Computed values

When BeHg₃Se₄ (space group I4̄2m, #121) is calculated with r2SCAN+rVV10, the density is 7.59 g/cc, the energy relative to competing phases is 38 meV atom⁻¹ and the cohesive energy per atom is 2.50 eV atom⁻¹. When La₂RuZn₂ (space group C2/m, #12) is calculated with r2SCAN meta-GGA, the La 5d orbital occupancy per atom is 2.4, the mean energy of the filled lanthanum 5d states measured from the Fermi level is -1.86 eV, the La 4f orbital occupancy per atom is 0.2, the mean energy of the filled lanthanum 4f states measured from the Fermi level is -1.44 eV, the Ru 4d orbital occupancy per atom is 7.6 and the mean energy of the filled ruthenium 4d states measured from the Fermi level is -1.82 eV.